DFT results

Compound, Symmetry, Method, Result
Hf2Ti4Au3C3, C2/c, DFT (r2SCAN), formation energy -0.77 eV/atom
tetragonal TiAgIn2, "P4/mmm, #123", DFT (r2SCAN), colour CIELAB (L*) 77; colour CIELAB (a*) 2; colour CIELAB (b*) -4; colour CIELAB (C*) 4
monoclinic In2GeS4, "C2/m, #12", HSE06+SOC, undoped Seebeck coefficient (600 K) -147 μV/K; undoped Seebeck coefficient (900 K) -92 μV/K
tetragonal La2Pd4BiAs3, "P-4m2, #115", DFT (r2SCAN), absorption of a small sphere in water (400 to 700 nm) 18 μm²/μm³; absorption of a small sphere in water (700 to 1350 nm) 6.9 μm²/μm³
tetragonal RbTlSnI4, "I4mm, #107", r2SCAN+rVV10, energy above hull 94 meV/atom; cohesive energy 2.63 eV/atom; density 4.64 g/cm³; formation energy with spin-orbit coupling -0.809 eV/atom
monoclinic K2CuIn3Se6, "C2/c, #15", r2SCAN+rVV10, mean Bader charge (K) 0.83 e; mean Bader charge (Cu) 0.41 e; mean Bader charge (In) 1.12 e; mean Bader charge (Se) -0.90 e
orthorhombic Cs2Te3, "Cmc21, #36", DFT (PBEsol), volume 42.6 Å³/atom
KAg2, P63/mmc, DFT (r2SCAN), unscreened plasma energy of free electrons 4.65 eV; least unscreened plasma energy over polarisations 4.55 eV; plasmonic quality −ε1/ε2 at 633 nm 0.32; sunlight absorbed by an opaque piece 38 %; daylight through a 10 nm film 35 %